DFT results

DFT-r2SCAN gives Y₂ScRu₃ (space group Cmmm) a reflectance at 450 nm of 36 %, a reflectance at 550 nm of 43 %, a reflectance at 633 nm of 41 % and a reflectance at 650 nm of 41 %.